crystal & functional & resistivity at 600 K by DMFT [μΩ cm] \\
\hline
C14 MoFe2 & r2SCAN+DMFT at 600 K with a fixed double counting, paramagnetic, with an assumed rate for phonons & 59.4 \\